crystal; space group; case; theory; remark; average electron effective mass [m_e]
tetragonal Am₂GeMoO₈; I-4; -; r²SCAN; -; 2.40
orthorhombic Li₂BaPH; Cmcm; -; r²SCAN; -; 0.48
triclinic RbKSnSe₃; P-1; -; r2SCAN+rVV10; -; 0.47
triclinic ordered BeZn₁.₅Cd₀.₅Se₀.₅S₁.₅Te; P1; -; HSE06; -; 0.20
rhombohedral ZnAlPTe; R3m; -; LDA; -; 0.34
hexagonal Li₈GeO₆; P6₃cm; -; r²SCAN; -; 0.64
trigonal ordered Na₀.₅Li₀.₅NbS₂; P-3m1; -; TASK; -; 0.64
C20H20Br4O8; P-1; -; r2SCAN+rVV10; -; 3.80
rhombohedral CuNCO; R-3; -; r2SCAN+D3(BJ); doubtful; 2.14
Cs2LiPS4; Fddd; -; r2SCAN+rVV10; -; 0.97
Cs2AmBr6; P-3m1; -; r2SCAN+rVV10; -; 3.20
CdICl2; P-1; -; r2SCAN+rVV10; -; 0.64
triclinic SnPbCd₂Br₄I₄; P-1; +0.75% biaxial strain in the (100) plane; rVV10; -; 0.33
orthorhombic ordered Cs₀.₂₅Rb₀.₂₅Li₀.₅I; Imm2; -; r2SCAN+D3(BJ)-ATM; -; 0.36
orthorhombic WF₆; -; -; r2SCAN+rVV10; -; 19.00
orthorhombic Mg₃(OH)₂F₄; Pnnm; -; r²SCAN; -; 0.51